DFT results

Crystal & Symmetry & System & Method & Remark & Result \\
\hline
Ag2SnCl6 & R-3 & - & r²SCAN+rVV10 & - & vibrational Helmholtz free energy at 50 K 26 meV per atom; vibrational Helmholtz free energy at 100 K 20 meV per atom; vibrational Helmholtz free energy at 200 K -5 meV per atom; vibrational Helmholtz free energy at 298 K -41 meV per atom; vibrational Helmholtz free energy at 600 K -194 meV per atom; vibrational Helmholtz free energy at 1000 K -457 meV per atom \\
Sn0.52Ge0.28W0.2O2.2 glass & - & - & r²SCAN+rVV10 & a learned potential made the glass & ε_∞ 3.76; ε_s 12.5 \\
Ag(XeF2)2(PF6) & I4/mcm & hole-type charge carriers & HSE06 + spin-orbit coupling & - & largest ratio of power factor to scattering time at room temperature 18 ×10¹⁰ W/(m K² s); largest ratio of power factor to scattering time at 600 K 31 ×10¹⁰ W/(m K² s); largest ratio of power factor to scattering time at 900 K 38 ×10¹⁰ W/(m K² s) \\
Ag6Br5Cl & P3m1 & - & r²SCAN+rVV10 & - & formation energy relative to the convex hull 77 meV per atom; atomisation energy per atom 2.71 eV/atom; D_calc 5.64 g cm⁻³ \\
beta-vanadium oxysulfate & Pnma & - & HSE06, on the structure from r²SCAN+U & - & high-frequency dielectric constant 3.24 \\
KCa(NH2)3 & P2_1/c & - & r2SCAN meta-GGA & - & K-site V_zz -2.03 ×10²¹ V/m²; η_Q(K) 0.68; absolute value of eQV_zz/h at the potassium nucleus 2.96 MHz; highest NQR transition frequency for K 1.59 MHz; Ca-site V_zz -2.44 ×10²¹ V/m²; η_Q(Ca) 0.41 \\
Sr2FePaO6 & Fm-3m & - & HSE06 hybrid DFT & - & maximum absolute local magnetic moment on Fe (atomic-sphere integration) 4.05 Bohr magnetons \\
MgCr4S8 & R-3m & - & r2SCAN meta-GGA & - & electronic DOS at the Fermi energy 0.33 per eV per atom \\
AgMgRhF6 & P-31c & at 600 K & r2SCAN meta-GGA & - & median v_g (heat carriers, highest-κ direction) 1.4 km s⁻¹; median relaxation time of heat-carrying phonons along the highest-κ direction 2.1 ps \\
MgZrPdAg & F-43m & - & HSE06 hybrid DFT & without LO-TO splitting & highest Γ-point phonon frequency 246 cm^-1 \\
AgAu15In4 & P4/mmm & - & r2SCAN meta-GGA & - & n(In 5p) per atom summed over filled states 2.4; indium 5p band centre (filled states only, Fermi level at zero) -4.31 eV \\
HgCr(SeO4)2 & C2/m & - & r2SCAN meta-GGA & - & formation energy relative to the convex hull 123 meV per atom; atomisation energy per atom 3.56 eV/atom; D_calc 5.21 g cm⁻³; energy of formation including the spin-orbit interaction -0.902 eV/atom \\